Simulation summary

## Cu2Au3 (space group C2/m)
r²SCAN results
energy above the convex hull: 23 meV per atom
cohesive energy Ec: 3.64 eV per atom
density of states at the Fermi level: 0.28 per eV per atom
Sommerfeld constant without mass enhancement: 3.25 mJ/(mol K²)
density: 15.63 g/cm^3
formation energy with SOC: -0.037 eV per atom

## WCoP2 (space group P63/mmc)
r²SCAN results
energy above the convex hull: 0.0 meV per atom
cohesive energy Ec: 5.37 eV per atom
density of states at the Fermi level: 0.47 per eV per atom
Sommerfeld constant without mass enhancement: 4.48 mJ/(mol K²)
density: 9.68 g/cm^3
formation energy with SOC: -0.481 eV per atom

## Ca3Pd4Ga2 (space group C2/m)
r²SCAN results
energy above the convex hull: 40 meV per atom
cohesive energy Ec: 3.91 eV per atom
density of states at the Fermi level: 0.44 per eV per atom
Sommerfeld constant without mass enhancement: 9.36 mJ/(mol K²)
density: 6.02 g/cm^3

## WSi (space group P213)
r²SCAN results
energy above the convex hull: 78 meV per atom
cohesive energy Ec: 6.48 eV per atom
density of states at the Fermi level: 0.52 per eV per atom
Sommerfeld constant without mass enhancement: 2.46 mJ/(mol K²)
density: 12.26 g/cm^3
formation energy with SOC: -0.147 eV per atom

## hafnium(III) chloride (HfCl3) (space group P63/mcm)
r2SCAN+rVV10 results
energy above the convex hull: 38 meV per atom
density of states at the Fermi level: 0.10 per eV per atom
Sommerfeld constant without mass enhancement: 0.96 mJ/(mol K²)
density: 4.61 g/cm^3
formation energy with SOC: -2.022 eV per atom
measured: HfCl3 (phase not stated): formation enthalpy -778 kJ/mol, or -2.02 eV/atom

## Ca2Pt5InAl2 (space group P4/mbm)
r²SCAN results
energy above the convex hull: 95 meV per atom
cohesive energy Ec: 5.16 eV per atom
density of states at the Fermi level: 0.34 per eV per atom
Sommerfeld constant without mass enhancement: 8.0 mJ/(mol K²)
density: 11.37 g/cm^3
formation energy with SOC: -0.906 eV per atom

## Ca2TaIr4Ga3 (space group P-4m2)
r²SCAN results
energy above the convex hull: 63 meV per atom
cohesive energy Ec: 5.56 eV per atom
density of states at the Fermi level: 0.41 per eV per atom
Sommerfeld constant without mass enhancement: 9.7 mJ/(mol K²)
density: 11.05 g/cm^3
formation energy with SOC: -0.638 eV per atom

## Ni8SiB2 (space group C2/m)
r²SCAN results
energy above the convex hull: 57 meV per atom
cohesive energy Ec: 5.20 eV per atom
density of states at the Fermi level: 0.56 per eV per atom
Sommerfeld constant without mass enhancement: 14.5 mJ/(mol K²)
density: 8.06 g/cm^3

## Co2PdGa3 (space group P4/mmm)
r²SCAN results
energy above the convex hull: 41 meV per atom
cohesive energy Ec: 3.98 eV per atom
density of states at the Fermi level: 0.35 per eV per atom
Sommerfeld constant without mass enhancement: 4.98 mJ/(mol K²)
density: 9.49 g/cm^3

## ScHf3Zn8 (space group P3m1)
r²SCAN results
energy above the convex hull: 26 meV per atom
cohesive energy Ec: 3.20 eV per atom
density of states at the Fermi level: 0.62 per eV per atom
Sommerfeld constant without mass enhancement: 17.4 mJ/(mol K²)
density: 9.41 g/cm^3
formation energy with SOC: -0.291 eV per atom

## AgZn7Al12 (space group R-3)
r²SCAN results
energy above the convex hull: 117 meV per atom
cohesive energy Ec: 2.71 eV per atom
density of states at the Fermi level: 0.39 per eV per atom
Sommerfeld constant without mass enhancement: 18.4 mJ/(mol K²)
density: 4.57 g/cm^3

## Y11Mg9Ag4 (space group Cmmm)
r²SCAN results
energy above the convex hull: 8 meV per atom
cohesive energy Ec: 3.19 eV per atom
density of states at the Fermi level: 0.90 per eV per atom
Sommerfeld constant without mass enhancement: 50.9 mJ/(mol K²)
density: 4.27 g/cm^3

## ZrVNi (space group Amm2)
r²SCAN results
energy above the convex hull: 77 meV per atom
cohesive energy Ec: 5.23 eV per atom
density of states at the Fermi level: 0.99 per eV per atom
Sommerfeld constant without mass enhancement: 7.02 mJ/(mol K²)
density: 7.29 g/cm^3

## YNi2Sb2 (space group P4/nmm)
r²SCAN results
energy above the convex hull: 93 meV per atom
cohesive energy Ec: 4.31 eV per atom
density of states at the Fermi level: 0.39 per eV per atom
Sommerfeld constant without mass enhancement: 4.65 mJ/(mol K²)
density: 7.79 g/cm^3
formation energy with SOC: -0.600 eV per atom

## Li2AgPb (space group F-43m)
r²SCAN results
energy above the convex hull: 0.0 meV per atom
cohesive energy Ec: 2.51 eV per atom
density of states at the Fermi level: 0.26 per eV per atom
Sommerfeld constant without mass enhancement: 2.48 mJ/(mol K²)
density: 7.30 g/cm^3
formation energy with SOC: -0.305 eV per atom

## rock-salt tantalum(IV) carbide (TaC)
r²SCAN results
energy above the convex hull: 0.0 meV per atom
cohesive energy Ec: 8.47 eV per atom
density of states at the Fermi level: 0.30 per eV per atom
Sommerfeld constant without mass enhancement: 1.40 mJ/(mol K²)
density: 14.43 g/cm^3
formation energy with SOC: -0.679 eV per atom
measured: cohesive energy 8.473 eV per atom (B1), Sommerfeld coefficient 3.2 mJ/(mol K²) (nearly stoichiometric, composition closest to 1:1), density 14.5 g/cm³ (fcc), formation enthalpy -0.75 eV/atom (298 K)